r2SCAN gives Au5Sc3 (P4/mmm) a calculated band gap with spin-orbit coupling of 0.00 eV.

r2SCAN+rVV10 gives Ba6IrAu (C2/m) a calculated band gap with spin-orbit coupling of 0.00 eV.

r2SCANh predicts that LiAg7Ga8O16 (C2/m) has a calculated band gap with spin-orbit coupling of 2.11 eV, a density of 6.95 g/cm³ and an energy above competing phases of 39 meV/atom.

HSE06 gives Sb3Te2S (P-3m1) a calculated band gap with spin-orbit coupling of 0.13 eV.

r2SCAN gives CsIn2Pb2Rb (P4mm) a calculated band gap with spin-orbit coupling of 0.00 eV.

r2SCAN gives Au2LaMg2Zn2 (R-3m) a calculated band gap with spin-orbit coupling of 0.00 eV.

r2SCAN gives Au2Ga2La (P4/nmm) a calculated band gap with spin-orbit coupling of 0.00 eV.

HSE06 gives Bi2In6Pt (P-62m) a calculated band gap with spin-orbit coupling of 0.00 eV.